{"compound": "Al5P2As3", "space_group": "C2", "method": "PBEsol", "lowest zone-center optical phonon frequency (negative if imaginary) [1/cm]": 116.2}